Calculated properties

1. SnVSbO6(110) surface in P42nm, tetragonal, top layer 3 O, then Sn2V2Sb2O6, from the bulk band edges: r2SCAN+U CBM depth below vacuum 4.90 eV